Simulation summary

Within r²SCAN, Ga2O5Sr2 (space group Pbca) (at 300 kelvin) is found to have a cutoff frequency for 50% of the phonon heat transport of 41 cm-1 and a cutoff frequency for 90% of the phonon heat transport of 120 cm-1. Within r²SCAN, O4RuTi (space group Cmmm) is found to have a calculated band gap Eg of 0.00 eV. Within r2SCAN+rVV10 with HSE06 band edges, the point defect Mg_In in In2SSe2 (space group C2/m) (lattice site 4i, frac. coords [0.34, 0, -0.0]) (remark: further charges may be stable; The perfect crystal gains by a distortion that a defect or a carrier set off in another calculation, so it is probably unstable at 0 K, and these numbers are for the undistorted form) is found to have an unpaired electron count at charge +3 of 0.00, an unpaired electron count at charge 0 of 1 and an unpaired electron count at charge -1 of 0.00. Bi4Ca12N3P (space group Im-3m) was studied in r2SCAN+rVV10 shifted to the HSE06 gap, where its refractive index n (λ → ∞) equals 3.14, its optical dielectric constant equals 9.83, its 589 nm refractive index equals 3.49, its lowest photon energy with direct absorption coefficient α_dir ≥ 1 μm⁻¹ equals 0.95 eV, its calculated blueshift of the absorption onset from the bandgap equals 0.03 eV and its lowest photon energy with direct absorption coefficient α_dir ≥ 10 μm⁻¹ equals 1.90 eV. lanthanum chromate(V) (space group I41/a) was studied in r2SCAN+U, where its B0 equals 135 GPa. Within r²SCAN, KCu2(SO4)2(OH)2 (space group C2/m) (remark: without LO-TO splitting) is found to have a highest-frequency Γ mode without LO–TO splitting of 3618 cm-1. O3S4Sr3V2 (space group P63) (at 600 kelvin) was studied in r²SCAN, where its cutoff frequency for 50% of the phonon heat transport equals 35 cm-1 and its cutoff frequency for 90% of the phonon heat transport equals 183 cm-1. Within PBEsol, TaTi3CN (space group Imm2) is found to have a B0 of 199 GPa. Within r²SCAN, AgAu3Ba2Sn4 (space group P-4m2) is found to have an absorptive part of the interband relative permittivity at 3 eV of 11 and an absorptive part of the interband relative permittivity at 5 eV of 6.2. Within r²SCAN, CoNd3P2 (space group Pnma) (remark: 4f moments left out) is found to have a maximum local magnetic moment of 0.76 μB, a saturation magnetic polarisation Js of 0.00 T, a Fermi-level spin polarization magnitude of 0.00 % and an E(lowest non-FM order) − E(FM) of -31 meV per magnetic atom. Within r²SCAN, holes trapped by the film itself in amorphous Y–O (40 at.% Y and 60 at.% O) (mean of the individual site values) (remark: the same calculation in HSE06 failed its lab check; a learned potential made the glass) is found to have an E(+2/+1) - E_VBM of 0.49 eV, an E(+1/0) - E_VBM of 0.22 eV and an E(+2/0) - E_VBM of 0.36 eV. Within r²SCAN, SrNiRhAs2 (space group I-4m2) is found to have a V/N of 19.4 Å³ per atom. Within r²SCAN, InMg5 (space group P-62m) is found to have a width of the hyperbolic region of 0.00 eV and an average interband ε₂ between 800 and 2500 nm of 79. Within r2SCAN+rVV10, La6Au2NS (space group P21/c) is found to have a total spin moment (SOC included) of 0.70 μB per formula unit. Within r2SCAN+rVV10, H2S2SeTh2 (space group R-3m) is found to have an in-plane (ab) hole effective mass of 1.8 m₀ and a hole effective mass along [001] of 1.9 m₀. C10H12IN3O6S (space group P21/m) was studied in r2SCAN+rVV10 shifted to the HSE06 gap, where its refractive index n (λ → ∞) equals 1.85, its optical dielectric constant equals 3.41, its 589 nm refractive index equals 1.93, its optical anisotropy Δn in the long-wavelength limit equals 0.416, its Δn at 589 nm equals 0.513 and its Abbe coefficient equals 12. The (001) surface of tulameenite (CuFePt2) (top layer FeCu, then 2 Pt) was studied in r²SCAN, where its E_vac − EF equals 4.23 eV. Within r²SCAN, La4Ni3Sn8 (space group Pmm2) is found to have a La 5d contribution to N(EF) in states per eV per La atom of 0.55, a La 4f contribution to N(EF) in states per eV per La atom of 0.085, a Ni 3d contribution to N(EF) in states per eV per Ni atom of 0.53, a Sn 5s contribution to N(EF) in states per eV per Sn atom of 0.036 and a Sn 5p contribution to N(EF) in states per eV per Sn atom of 0.26. Within r2SCAN+U, I6NaU (space group C2) is found to have an average QTAIM charge of Na of 0.87 e, an average QTAIM charge of U of 2.02 e and an average QTAIM charge of I of -0.48 e. ordered Sr0.75Ca0.25Ir2 (space group R3m) was studied in r²SCAN, where its number of electrons in occupied 5d states per Ir atom equals 8.1 and its occupied Ir 5d band centre relative to EF equals -2.50 eV. Within HSE06+D3, C2H12F6N6Ti (space group C2/m) (+2.4% (001) biaxial strain) is found to have a unit-cell parameter a of 13.14 Å, a b of 7.515 Å, a c of 5.967 Å, a volumetric mass density of 1.771 g/cm^3, an average nearest-neighbor distance of 1.258 Å and a minimum first-shell coordination distance d_min of Ti of 1.874 Å. I4MoOTl (space group P1) was studied in PBEsol+SOC (remark: not the ground state; doubtful: the moment doesn't fit the electron count, so bands are partly filled on this k-mesh), where its maximum local spin moment equals 0.663 μB and its largest magnitude of the atomic orbital moment μL equals 0.053 μB. Within r2SCAN+rVV10 shifted to the HSE06 gap, GeMg3P4Rb2 (space group C222) is found to have a calculated blueshift of the absorption onset from the bandgap of 0.46 eV, a lowest photon energy with direct absorption coefficient α_dir ≥ 10 μm⁻¹ of 2.38 eV, a direct-transition absorption coefficient α(589 nm) of 1.1 per μm and a limiting efficiency of a 0.5-micrometre-thick solar cell based on the direct absorption spectrum of 15.4 %. Within HSE06, HgMn3Se3Te (space group P3m1) (spins alternating (11-20) planes) is found to have a maximum local spin moment of 4.479 μB. Within r²SCAN, C3Na2O2 (space group C2/c) is found to have an E_hull of 327 meV per atom, a cohesive energy of 5.15 eV per atom and a volumetric mass density of 2.03 g/cm^3. Within r²SCAN, BaCu2InS3Se (space group Cm) is found to have a volumetric mass density of 4.990 g/cm^3, an average nearest-neighbor distance of 2.505 Å, a unit-cell parameter a of 8.406 Å, a b of 9.345 Å, a c of 6.288 Å and a ∠(a, c) of the conventional cell of 131.7 degrees. AsCCr2 (space group P63/mmc) was studied in r²SCAN, where its V/N equals 11.9 Å³ per atom. Within r2SCAN with HSE06 band edges, the point defect Zr_La in lanthanum oxyselenide (space group P-3m1) (under the most favorable growth conditions for the defect) is found to have an E_f(q = +2, EF = E_VBM) of -1.52 eV and an E_f(q = +1, EF = E_VBM) of -1.83 eV. Within r²SCAN, In2Pd8S (space group P4/mmm) is found to have a magnetization M of 0.00 μB per atom. The point defect Pm_Ag in AgS3Ta (space group Cmcm) was studied in r2SCAN with HSE06 band edges (remark: further charges may be stable; 4f levels left out), where its E(+2/+1) - E_VBM equals 0.28 eV, its E_CBM - E(+2/+1) equals 0.11 eV, its E(+1/0) - E_VBM equals 0.36 eV and its E_CBM - E(+1/0) equals 0.03 eV. P2S3SeY6 (space group C2/m) was studied in r²SCAN, where its heat of formation equals -2.15 eV per atom. BiO3Tl (space group R3c) was studied in r²SCAN, where its magnetization M equals 0.00 μB per atom.